Simulation summary

orthorhombic KAlICl3 (space group Pna21, #33); DD-r2SCANH with spin-orbit coupling; DD-r2SCANH minimum direct gap minus fundamental gap: 0.01 eV